Simulation summary

AlW4 (I4/m); BLYP; volume of the conventional unit cell 165.4 Å³; number of atoms in the cell 10
Lu5Sn3 intermetallic (P63/mcm, #193); DFT-r2SCAN; unit cell volume (16 atoms) 417.0 Å³; volume per atom 26.06 Å³
calcium copper silicide (CaCu2Si) (R-3m, #166); DFT-PBEsol; volume of the unit cell (hexagonal axes, Z = 3) 210.1 Å³
Pd3PtNi8 intermetallic (C2/m, #12); DFT-PBEsol; unit cell volume 287.2 Å³; number of atoms in the cell 24
Pb2SSe (C2/m); DFT-PBE; unit cell volume 909.7 Å³; number of formula units Z 8
B2 AuMg; DFT-r2SCAN; volume of the conventional unit cell (Z = 1) 34.86 Å³
YFe8Ni4 intermetallic (I4/mmm, #139); DFT-r2SCAN; unit cell volume 333.1 Å³; number of atoms in the cell 26; volume per atom 12.81 Å³
RbBiO2 (C2/c); r2SCAN+rVV10; volume of the conventional unit cell 327.7 Å³; number of formula units Z 4; volume per atom 20.48 Å³
Al2BN4Y (P3m1, #156); DFT-PBE; unit cell volume (8 atoms) 89.71 Å³
CsGeTe2 (P21/c, #14); r2SCAN+rVV10; conventional cell volume 671.5 Å³; number of atoms in the cell 16; volume per atom 41.97 Å³
bcc Ba; DFT-PBEsol (remark: doubtful); unit cell volume 116.3 Å³; number of atoms in the cell 2
chromium boride (Cr5B3) (I4/mcm, #140); HSE06+D3; cell volume (32 atoms) 287.7 Å³
NbW intermetallic (P4/nmm, #129); DFT-PBEsol; unit cell volume 65.87 Å³; number of atoms in the cell 4
calcium palladium arsenide (CaPdAs) (Pnma, #62); DFT-r2SCAN; cell volume V 1033 Å³; number of atoms in the cell 48
strontium calcium antimonide (SrCaSb4) (P-1, #2); DFT-HSE06; unit cell volume 369.1 Å³; number of formula units Z 2
Co4GeSi (P-6m2, #187); DFT-PBEsol; unit cell volume (6 atoms) 64.25 Å³
Br2Se (R-3, #148); r2SCAN+D4; volume of the conventional unit cell (hexagonal axes) 1781 Å³; number of atoms in the cell 54
ScRhCd4 intermetallic (F-43m, #216); AM05; conventional cell volume (24 atoms) 455.9 Å³; volume per atom 19.00 Å³
Ru2RhAl3 intermetallic (P-3m1, #164); MACE-MPA-0 (machine-learned potential); volume of the conventional unit cell 81.32 Å³; number of atoms in the cell 6
CoIr (P4/mmm); PET-OMat-S (machine-learned potential); unit cell volume 25.23 Å³; number of formula units Z 1
NiAl4 intermetallic (R-3m, #166); DFT-PBE; unit cell volume (hexagonal axes) 224.2 Å³; number of atoms in the cell 15
wurtzite CdO (P63mc); DFT-r2SCAN; unit cell volume (4 atoms) 65.84 Å³; volume per atom 16.46 Å³
Ag4SO (P-43m); SevenNet-l3i5+D3(BJ) (machine-learned potential); conventional cell volume (6 atoms) 130.1 Å³
TiNbSn2 (P6/mmm); DFT-r2SCAN; unit-cell volume (12 atoms) 276.7 Å³; volume per atom 23.06 Å³
Sb3Te2 (R-3m, #166); DFT-PBEsol; unit cell volume (hexagonal axes) 454.9 Å³; number of formula units Z 3
La3YIn intermetallic (Cmcm, #63); DFT-r2SCAN; unit cell volume 649.8 Å³; number of formula units Z 4; volume per atom 32.49 Å³
niobium boride (Nb3B2) (P-3m1, #164); r2SCAN+rVV10; unit cell volume (Z = 1) 69.10 Å³
MnFeCo intermetallic (I4mm, #107); MEAM (force field); unit-cell volume 69.92 Å³; number of atoms in the cell 6
Pd6Au2Bi intermetallic (C2/m, #12); DFT-r2SCAN; conventional cell volume 298.6 Å³; number of atoms in the cell 18
hafnium phosphide (Hf2P3) (Cmcm, #63); DFT-r2SCAN; unit cell volume (Z = 4) 358.8 Å³
cobalt aluminum silicide (Co6AlSi) (P4/mmm, #123); DFT-r2SCAN; unit-cell volume 87.60 Å³; number of formula units Z 1; volume per atom 10.95 Å³
AlAs4CuSi2 (I-4, #82); DFT-r2SCAN; conventional cell volume 336.6 Å³; number of formula units Z 2